Simulation summary

With r²SCAN, we obtain for Ga2ZnAu4 (space group #166) an average Bader volume of Au of 21.5 Å³, an average Bader volume of Zn of 11.0 Å³ and an average Bader volume of Ga of 12.5 Å³.
With r²SCAN, we obtain for Au2BiSb3 (space group R-3) a ρ_calc of 10.25 g cm⁻³, an energy above the lowest-energy combination of other phases of 9 meV/atom, a cohesion energy of 2.83 eV/atom and a DOS at the Fermi level of 0.41 per eV per atom.
Calculations on In3BiSe6 (space group #11) with r2SCAN+rVV10 yield an electron m* (∥ b) of 0.27 m0, a me* (14° from c*) of 0.30 m0 and a me* at 14° from a of 0.62 m0.
Calculations on InMgLiF6 (space group #102) with r²SCAN yield a calculated band gap of 6.14 eV.
With HSE06, we obtain for indium replacing tin in SrZnSnP2O8 (space group #2) a (+1/−1) transition level above the valence band of 2.20 eV and a (+1/−1) transition level below the conduction band of 2.32 eV.
With a hydrogen-like model (on r2SCAN+rVV10's band mass), we obtain for Na on Mg's site in Ag2MgSiTe4 (space group I-42m) (remark: a hydrogen-like estimate) an acceptor level above the VBM of 0.07 eV and an ionisation energy of the defect's deepest level with respect to the closer band edge of 0.07 eV.
Calculations on double perovskite MnCoSm2O6 with HSE06 (remark: 4f moments left out) yield a size of the largest magnetic moment inside any manganese atomic sphere of 2.74 μ_B and a size of the largest magnetic moment inside any cobalt atomic sphere of 2.56 μ_B.
Calculations on Al5As3Se3 (space group Pmm2) (at 600 K) with r²SCAN yield a frequency at 50% cumulative lattice thermal conductivity for 100 nm grains of 77 cm-1 and a frequency at 90% cumulative lattice thermal conductivity for 100 nm grains of 139 cm-1.
With r²SCAN, we obtain for NpNa4O5 (space group #87) (T/K = 300) a lattice heat conductivity of 6.2 W/(m K), an isotopically pure lattice thermal conductivity of 6.2 W/(m K), a phonon thermal conductivity for a grain size of 100 nm of 3.7 W/(m K), a phonon thermal diffusivity Dph of 2.3 mm²/s, a constant-volume heat capacity of 2.69 MJ/(m³ K) and a heat-capacity-weighted phonon–phonon linewidth in per cent of frequency of 2.9.
Calculations on V2CdMgO7 (space group #5) with SCAN+rVV10 yield an electron effective mass of 2.53 m0.
Calculations on AgCuHgSnTe4 (space group I-4) (-3% uniaxial strain along [100]) with HSE06 yield a calculated band gap of 0.21 eV.
Calculations on β-PbO with DD-RSH-CAM yield a calculated band gap of 3.38 eV. Experimentally, PbO (Pbcm) has a band gap of 2.8 eV (massicot (β), approximate value).
Calculations on RuCaSb (space group #129) with r²SCAN yield an interband part of Im ε(ω) at a photon energy of 3 eV of 4.9 and an interband part of Im ε(ω) at a photon energy of 5 eV of 8.4.
Calculations on AuIn5Te8 (space group P-42m) with r2SCAN+rVV10 shifted to the HSE06 gap yield a refractive index for 589 nm light polarised normal to the c axis of 3.41 and a RI at 589 nm (along c) of 3.98.
With r²SCAN, we obtain for a (210)-oriented surface of beta-FeB (space group #62) (outermost layer B, subsurface Fe) a site-projected magnetic moment of the outermost Fe atoms of 2.31 μ_B.
With r2SCAN with HSE06 band edges, we obtain for manganese replacing tin in SnCd2SiP4 (space group #82) (remark: further charges may be stable) a zero-phonon line for hole capture in charge state -2 of 1.12 eV, a relaxation energy for hole capture in charge state -2 of 0.09 eV, a free-to-bound emission peak (radiative hole capture, initial q = -2) of 1.03 eV and a FWHM at 300 K of the luminescence from hole capture by a centre of charge -2 of 0.16 eV.
With r²SCAN, we obtain for YbRu2Si2 (space group I4/mmm) (remark: doubtful: the average over energy may be far from the value at the Fermi level itself, and can even change the other way) a N(E) within ~0.2 eV of EF of 2.221 states/eV per atom.
With r²SCAN, we obtain for CeTh3O8 (space group R-3m) a total magnetic moment per atom of 0.00 μB per atom.
With HSE06, we obtain for V3N2 (space group R-3c) a N(E) within ~0.2 eV of EF of 0.453 states/eV per atom.
With r2SCAN+rVV10, we obtain for Tl2NaRbCl8 (space group #82) an effective mass of conduction electrons within the a–b plane of 0.59 m0 and an effective electron mass in the c direction of 0.79 m0.
Calculations on the (011) surface of Ag2ZnSiO4 (space group Pc) (ending in half a plane of Ag over Ag and O and, on the other side, ending in half a plane of Ag over ZnO) with r²SCAN yield a mean specific surface energy of 0.68 J m⁻², an E − E_VBM of occupied surface states of 0.19 eV and an average tensile surface stress (τ11 + τ22)/2 of -0.5 N/m.
With r²SCAN, we obtain for MnZnSeS (space group #160) an energy separation to the next valence band of the same spin of 0.14 eV.
With r²SCAN, we obtain for W2Co3Ir3 (space group Pm) a slope of ln(magnetic moment) vs. ln(volume) of 2.65 and a modulus of hydrostatic compression of 294 GPa.
Calculations on Al4CoFe3 (space group #139) with r²SCAN yield a bulk modulus K of 134 GPa.